Simulation summary

## Ti4P3 (I-43d)
r2SCAN meta-GGA results
superconducting gap: 0.64 meV
gap spread: 28 %
London penetration depth: 81 nm
coherence length: 62 nm
Sommerfeld coefficient with phonon enhancement: 15 mJ/(K² mol of formula units)
states of both spins at Fermi level: 0.57 per eV per atom

## BiIn3Te2 (I4/mmm)
PBEsol with spin–orbit coupling results
superconducting gap: 0.19 meV
gap spread: 31 %
London penetration depth: 46 nm
coherence length: 660 nm
Sommerfeld coefficient with phonon enhancement: 8.3 mJ/(K² mol of formula units)
states of both spins at Fermi level: 0.37 per eV per atom

## ZrNiBC (P4/nmm)
r2SCAN meta-GGA results
superconducting gap: 0.70 meV
gap spread: 80 %
London penetration depth: 53 nm
coherence length: 83 nm
Sommerfeld coefficient with phonon enhancement: 7.1 mJ/(K² mol of formula units)
states of both spins at Fermi level: 0.48 per eV per atom

## palladium triphosphide (Im-3)
r2SCAN meta-GGA results
superconducting gap: 0.97 meV
gap spread: 42 %
London penetration depth: 100 nm
coherence length: 36 nm
Sommerfeld coefficient with phonon enhancement: 8.4 mJ/(K² mol of formula units)
states of both spins at Fermi level: 0.54 per eV per atom

## LaPtAgAl2 (P4/nmm)
PBEsol with spin–orbit coupling results
superconducting gap: 0.13 meV
London penetration depth: 61 nm
coherence length: 470 nm
Sommerfeld coefficient with phonon enhancement: 11 mJ/(K² mol of formula units)
states of both spins at Fermi level: 0.61 per eV per atom
plasma energy: 4.0 eV

## SrPdSn3 (I4mm)
PBEsol with spin–orbit coupling results
superconducting gap: 0.024 meV
London penetration depth: 53 nm
coherence length: 4600 nm
Sommerfeld coefficient with phonon enhancement: 5.6 mJ/(K² mol of formula units)
states of both spins at Fermi level: 0.34 per eV per atom
plasma energy: 4.4 eV

## Ba4PtGa3 (Pmm2)
PBEsol with spin–orbit coupling results
superconducting gap: 0.44 meV
gap spread: 37 %
London penetration depth: 120 nm
coherence length: 71 nm
Sommerfeld coefficient with phonon enhancement: 29 mJ/(K² mol of formula units)
states of both spins at Fermi level: 0.85 per eV per atom

## Sc3AlO (Pm-3m)
r2SCAN meta-GGA results
superconducting gap: 0.080 meV
London penetration depth: 63 nm
coherence length: 690 nm
Sommerfeld coefficient with phonon enhancement: 11 mJ/(K² mol of formula units)
states of both spins at Fermi level: 0.64 per eV per atom
plasma energy: 3.7 eV